{"compound": "Y₄AsP₂Se", "space_group": "No. 10", "method": "r2SCAN", "cell volume V [Å³]": 188.6, "number of formula units Z": 1}